When K2AgF3 (Immm) is calculated with PET-MAD-S 1.6 (machine-learned potential), the lowest optical phonon at the zone centre (negative if imaginary) is 63.54 cm⁻¹.
When PbMg4Se5 (Imm2, No. 44) (at the lattice parameters of PbCd4Se5) is calculated with GGA-PBEsol, the lowest optical phonon at the zone centre (negative if imaginary) is 31.82 cm⁻¹, the mean electronic relative permittivity is 5.529 and the long-wavelength refractive index (mean over directions) is 2.351.
We ran GGA-PBEsol on In4NPAs2 (R3m, No. 160) (+2% [1-100] uniaxial strain) and found that its lowest optical phonon at the zone centre (negative if imaginary) is 32.84 cm⁻¹.
We ran GGA-PBEsol on HfTiSi (I4/mmm, No. 139) and found that its lowest optical phonon at the zone centre (negative if imaginary) is 105.9 cm⁻¹, its resistivity from phonons at 300 K (in the basal plane) is 31.99 μΩ cm, its resistivity from phonons at 300 K (along c) is 32.65 μΩ cm, its electron-phonon coupling constant λ is 0.511 and its electrons' mean free path at 300 K is 3.769 nm.
When TiNbMoCu (F-43m, No. 216) is calculated with PET-MAD-S 1.6 (machine-learned potential), the lowest optical phonon at the zone centre (negative if imaginary) is 170.6 cm⁻¹.
We ran PET-MAD-S 1.6 (machine-learned potential) on Cs4Au2PBi (Amm2, No. 38) and found that its lowest optical phonon at the zone centre (negative if imaginary) is 29.74 cm⁻¹.
When BaSrCuO2Se (I4/mmm, No. 139) is calculated with HSEsol, the lowest optical phonon at the zone centre (negative if imaginary) is 82.90 cm⁻¹.
When GaAl2N3 (I-4m2, No. 119) (under 3 GPa pressure) is calculated with GGA-PBEsol, the lowest optical phonon at the zone centre (negative if imaginary) is 211.0 cm⁻¹, the mean lattice thermal conductivity at 300 K is 129.3 W/(m K), the lattice thermal conductivity across the c axis at 300 K is 154.9 W/(m K) and the mean lattice thermal conductivity at 300 K with a single isotope of each element is 135.7 W/(m K).
We ran GGA-PBEsol on Li2AgAsS4 (I-42m, No. 121) (biaxially strained by +1.5% in the (100) plane) and found that its lowest optical phonon at the zone centre (negative if imaginary) is 50.27 cm⁻¹, its mean electronic relative permittivity is 6.473 and its long-wavelength refractive index (mean over directions) is 2.544.
We ran r2SCAN+D3(BJ) on Mo3S2SeTe3 (Cm, No. 8) (under 6 GPa pressure) and found that its lowest optical phonon at the zone centre (negative if imaginary) is 85.49 cm⁻¹.
When CeIr (P6_3/mmc, No. 194) is calculated with PET-OMat-S (machine-learned potential), the lowest optical phonon at the zone centre (negative if imaginary) is 93.30 cm⁻¹.
When In2BiSbS6 (Pmn2_1, No. 31) (biaxially strained by +1.5% in the (100) plane) is calculated with HSE06 hybrid DFT, the lowest optical phonon at the zone centre (negative if imaginary) is 18.78 cm⁻¹.